Computed values

Formula, Space group, Functional, Result
silicon diselenide, "Cc, No. 9", DFT (PBEsol), cell volume V 645.4 Å³; number of formula units Z 8
Sn4BiTe5, "I4/m, No. 87", DFT (r2SCAN), cell volume V (Z = 2) 651.5 Å³